Calculated properties

- monoclinic MgNiO₆Si₂ in C2/c, monoclinic: r²SCAN+U Neel temperature 12 K, mean field temperature 20 K, Curie Weiss temperature 7.6 K, magnon bandwidth 8.7 meV, fastest magnon speed 1.3 km/s, slowest magnon speed 0.84 km/s
- Hf7ZrO16 in P-1, interstitial Zr: HSE06 (remark: further charges may be stable) transition level above valence band (+1/0) 4.57 eV, transition level below conduction band (+1/0) 1.02 eV
- tetragonal LiZn₂GaSe₄ (lithium zinc gallium selenide) in I-42m, tetragonal: optB88-vdW hole mass (harmonic mean over directions) 0.349 m_e
- tetragonal Ba₂PdCuN (barium palladium copper nitride) in P4/mmm, tetragonal, Cl at the N position, 1 in 6: r²SCAN+SOC density of states within about 0.4 eV of the Fermi level 0.265 states/eV per atom
- rhombohedral GeHfNi₂O₆ in R3, rhombohedral: r²SCAN+U bulk over shear modulus 2.07, longitudinal sound speed 6.89 km/s, transverse sound speed 3.74 km/s, mean sound speed 4.17 km/s, Debye temperature 570 K, minimum lattice thermal conductivity 1.7 W/(m K)
- tetragonal Sc-Zn-Al compound Sc₂ZnAl in P4/mmm, tetragonal: GAM lowest optical phonon at the zone centre (negative if imaginary) 168.2 cm⁻¹
- tetragonal CsGaO₂ (cesium gallium oxide) in I-42d, tetragonal: the study of doping limits (r²SCAN, against HSE06's band edges) p-type doping limit above the valence-band top 0.72 eV, n-type doping limit below the conduction-band bottom 0.70 eV
- monoclinic Ca₂N₈Si₅ in Cc, monoclinic: r2SCAN elastic constant (C46) -6.0 GPa